Computed values

With r2SCAN, we obtain for Br3FNa4 (Pm-3m, #221) (remark: doubtful: the cell and its end members may not have kept one structure) a formation energy referenced to the Fm-3m phases of NaF and NaBr of 140.3 meV atom⁻¹.